Calculated properties

| compound | symmetry | case | functional | computed direct band gap [eV] |
|---|---|---|---|---|
| beta-TeO$_{3}$ | - | - | DFT-HSE06 | 2.935 |
| Pb$_{2}$GeSiO$_{8}$ | C2/m | - | B3PW91 | 1.599 |
| HgZnCdMgTe$_{4}$ | Pmm2 | -1% uniaxial strain along [010] | TASK | 1.674 |
| C4H6N4O3Se2 | P-1 | at 1 GPa | r²SCAN+D3(BJ) | 3.281 |